First-principles data

1. ZrSeTe (space group C2/m): r²SCAN+rVV10 wavenumber of the lowest-lying optical phonon at the Brillouin zone centre (negative if imaginary) 64.90 1/cm
2. KCrSe2 (potassium chromium selenide) (space group #160): HSE06 calculated energy band gap 1.6 eV
3. low-temperature argyrodite Li6AsS5I: r2SCAN second-order elastic constant C11 47.7 GPa, second-order elastic constant C12 17.0 GPa, second-order elastic constant C13 17.5 GPa, second-order elastic constant C22 50.2 GPa, second-order elastic constant C23 15.4 GPa, second-order elastic constant C33 50.5 GPa
4. SrZr(AsO4)2 (space group C2/m): r2SCAN hole effective mass along the b axis 1.9 m_0, hole effective mass at 15° from the c axis 13 m_0
5. KYS2 (potassium yttrium sulfide) (space group #166): r²SCAN and r²SCAN+rVV10 high-frequency relative permittivity 4.46, ionic part of the relative permittivity 6.14, index of refraction 2.11, n_max − n_min 0.244, optical reflectivity at photon energies below E_g 0.128, electronic polarizability 13.0 Å³ per formula unit
6. WC-ended ditungsten carbide (110)/rhenium(0001) interface: r²SCAN+rVV10 interfacial cleavage energy 5.23 J m⁻², adhesion work (no more than twice the surface energy of the metal) 5.23 J m⁻², θ_c 50.9 °, interface distance d_int 1.41 angstrom
7. BaTm2Se4 (barium thulium selenide) (space group #62): r²SCAN+rVV10 vib. free energy (50 K) 22 meV atom⁻¹, vib. free energy (100 K) 16 meV atom⁻¹, vib. free energy (200 K) -9 meV atom⁻¹, vib. free energy (298 K) -46 meV atom⁻¹, vib. free energy (600 K) -203 meV atom⁻¹, vib. free energy (1000 K) -471 meV atom⁻¹
8. CaVO2 (calcium vanadium oxide) (space group #166): HSE06, on the structure from r²SCAN high-frequency relative permittivity 4.56
9. Ba2Au2P (barium gold phosphide) (space group #12): r²SCAN+rVV10 plasma frequency 2.00 eV, RMS Fermi velocity 2.98 ×10⁵ m/s, product of electrical resistivity ρ and carrier mean free path λ 41.7 ×10⁻¹⁶ Ω m², lowest Drude plasma frequency 1.19 eV, largest intraband plasma frequency 2.52 eV, ρ_0λ along the best axis 28.1 ×10⁻¹⁶ Ω m²
10. intermetallic ScZr3Zn8 (space group #156): r2SCAN closest Zn–Zn contact distance 2.55 angstrom, NN Zr–Zn separation 3.00 angstrom, NN Sc–Zn separation 3.03 angstrom
11. C4H6CdClN3O3S (space group P-1): r²SCAN+rVV10 K/G 2.06, longitudinal acoustic velocity 4.23 km s⁻¹, v_t 2.30 km s⁻¹, average sound velocity 2.56 km s⁻¹, Debye temperature θ_D 348 K, minimum lattice contribution to the thermal conductivity 1.0 W/(m·K)
12. AgNaSbBr6 (space group #149): r²SCAN+rVV10 magnitude of the Br quadrupole coupling constant 276 MHz, highest NQR transition frequency for Br 143 MHz